a-Ge26Te49S25 by r²SCAN+rVV10 (remark: a learned potential made the glass; its conductivities tend to be high) -> Cahill-Pohl minimum thermal conductivity at 300 K 0.27 W/(m K), Cahill-Pohl minimum thermal conductivity at high temperature 0.28 W/(m K), longitudinal speed of sound 2.36 km/s, transverse speed of sound 1.33 km/s
monoclinic Na4Cd4P2BiSb (space group Pm) by vdW-DF3-opt1 (remark: doubtful: it includes the strain energy of another functional's geometry) -> energy of mixing from Na2Cd2PSb and Na2Cd2PBi in the R3m structure 0.764 meV/atom
MgGa2GeN4 (space group I-42m) by PBEsol+D3(BJ) -> hole mass (harmonic mean over directions) 0.510 m_e
rhombohedral ZnPbSeTe (space group R3m) by PBEsol -> hole mass (harmonic mean over directions) 0.336 m_e
tetragonal Au2ZnO4 (space group I41/a) by r²SCAN shifted to the HSE06 gap -> refractive index at long wavelengths 2.64, electronic permittivity 6.95, refractive index at 589 nm 2.82, birefringence at long wavelengths 0.128, birefringence at 589 nm 0.135, Abbe number 11
monoclinic PoCl (space group C2/m) by r²SCAN+rVV10 shifted to the HSE06 gap -> calculated onset above band gap 0.74 eV, onset of direct absorption at 10 per μm 2.19 eV, direct absorption at 589 nm 6.0 per μm, efficiency of an ideal solar cell 0.5 μm thick by direct absorption 18.1 %
rhombohedral LaCaAsSe (space group R3m), at 300 K by r²SCAN+rVV10 -> lattice thermal conductivity (a) 7.8 W/(m K), lattice thermal conductivity (b) 7.8 W/(m K), lattice thermal conductivity (c) 4.9 W/(m K)
tetragonal ZnMgSc2 (space group P4/mmm) by r²SCAN -> states at the Fermi level 0.99 per eV per atom